At the r²SCAN level, wurtzite CdS (P63mc) shows a magnetic moment per formula unit of 0.00 μB.